DFT results

Within DFT-r2SCAN, Al₃AsP₂ (Cmc2₁) is found to have a unit-cell volume (24 atoms) of 511.2 Å³. Within DFT-r2SCAN, RuIr₃ (Pm-3m) is found to have a unit-cell volume (4 atoms) of 56.04 Å³ and a volume per atom of 14.01 Å³. Within DFT-r2SCAN, In₇AsSb₆ (I-4m2) is found to have a unit-cell volume of 958.3 Å³, a number of atoms in the cell of 28 and a volume per atom of 34.23 Å³. NbSi₅C₆ (P3m1) was studied in PET-OMat-S (machine-learned potential), where its unit-cell volume (12 atoms) equals 133.6 Å³ and its volume per atom equals 11.13 Å³. Rh2O3(II)-type indium sesquioxide was studied in DFT-r2SCAN, where its unit-cell volume equals 246.8 Å³ and its number of formula units Z equals 4. Within DFT-r2SCAN, hexagonal La2O2S (P-3m1) is found to have a unit-cell volume of 99.35 Å³ and a number of atoms in the cell of 5. Within MS1, KAu₃S₂ (P-3m1) is found to have a unit-cell volume (6 atoms) of 167.4 Å³. SrLa₂Si₂O₈ (R-3m) was studied in r²SCAN+rVV10, where its unit-cell volume (hexagonal axes, 39 atoms) equals 495.7 Å³. B2 rhodium aluminide (Pm-3m) was studied in DFT (LDA), where its unit-cell volume equals 25.86 Å³, its number of atoms in the cell equals 2 and its volume per atom equals 12.93 Å³. Within DFT-PBEsol, Mg₂Zr₂Al (I4/mmm) is found to have a unit-cell volume (Z = 2) of 206.4 Å³. Within PET-MAD-S 1.6+D3(BJ) (machine-learned potential), Ga₈P₅N₃ (I-4m2) is found to have a unit-cell volume (32 atoms) of 525.4 Å³ and a volume per atom of 16.42 Å³. Within DFT-PBEsol, HfNb₂WP₄ (Pmm2) is found to have a unit-cell volume (Z = 1) of 125.1 Å³.